{"formula": "SnGe₇C₄", "sg": "P3m1", "case": "phosphorus on the carbon site (P_C) (site 3 of 4), 8.33% P", "xc": "GGA-PBEsol", "mean density of states in a window of roughly ±0.4 eV centred on EF [states/eV per atom]": 0.158}
{"formula": "face-centered cubic Li", "xc": "DFT-LDA", "mean density of states in a window of roughly ±0.4 eV centred on EF [states/eV per atom]": 0.482}